Computed values

## V$_{3}$Rh/ZnO (000$\bar{1}$) contact
r²SCAN results
interfacial energy σ: -0.75 J/m^2

## WSi2 on Si(111), with segregated Te
r²SCAN results
interfacial energy σ: 1.78 J/m^2

## TiCu2Al on InP(110)
r²SCAN results
interfacial energy σ: 0.75 J/m^2

## PdSn3 on GaSb(001)
r²SCAN results
interfacial energy σ: 0.36 J/m^2

## In/GaAs (110) contact
r²SCAN results
interfacial energy σ: 0.25 J/m^2

## NbZn$_{3}$/ZnO (000$\bar{1}$) contact
r²SCAN results
interfacial energy σ: 0.71 J/m^2

## W/Si (100) contact
r²SCAN results
interfacial energy σ: 1.58 J/m^2

## ZrNi$_{2}$Si$_{2}$/H-terminated diamond (100) contact
r²SCAN results
interfacial energy σ: 2.14 J/m^2

## Dy/SiGe (100) contact
r²SCAN results
interfacial energy σ: -2.26 J/m^2

## RhPb$_{2}$/AlN (000$\bar{1}$) contact
r²SCAN results
interfacial energy σ: 2.04 J/m^2

## VPd$_{2}$/3C-SiC (110) contact
r²SCAN results
interfacial energy σ: 1.36 J/m^2

## YSi/Si (100) contact, with Bi segregation
r²SCAN results
interfacial energy σ: 1.02 J/m^2